Calculated properties

Compound & Symmetry & Theory & Perceptual lightness L* & a* coordinate in CIELAB color space & Color parameter b* & C* (CIELAB color) \\
\hline
orthorhombic Hf$_{3}$Pd$_{4}$Ge$_{2}$Si$_{2}$ & Immm & r²SCAN & 75 & 2 & -2 & 2 \\
rhombohedral LaTaN$_{2}$ & R$\bar{3}$m & r²SCAN & 86 & -5 & 37 & 37 \\
tetragonal Ca$_{2}$CuZn$_{7}$ & P$\bar{4}$m2 & r²SCAN & 93 & -2 & 9 & 9 \\
monoclinic Ca$_{8}$IrGa$_{2}$ & C2/m & r²SCAN & 78 & 0.00 & 2 & 2 \\
tetragonal Ni$_{6}$AlAs & P4/mmm & r²SCAN & 85 & -1 & 7 & 7 \\
tetragonal TmTe$_{2}$ & P4/nmm & r²SCAN+rVV10 & 59 & 8 & -10 & 13 \\
orthorhombic AcMg$_{2}$Pt & Cmcm & r²SCAN & 81 & -3 & 0.00 & 3 \\
tetragonal Pd$_{2}$AuZn$_{9}$ & P4/mmm & r²SCAN & 87 & 0.00 & 3 & 3 \\
LaPd2Al2 & P4/nmm & r²SCAN & 82 & -1 & 10 & 10 \\
monoclinic Ti$_{2}$Pd$_{3}$Cu$_{4}$ & C2/m & r²SCAN & 79 & 0.00 & -2 & 2 \\
orthorhombic La$_{4}$AuGaN & Cmcm & r²SCAN & 76 & 3 & 0.00 & 3 \\
tetragonal Mg$_{3}$Ni$_{2}$Pd & P4/mmm & r²SCAN & 79 & 5 & 4 & 6 \\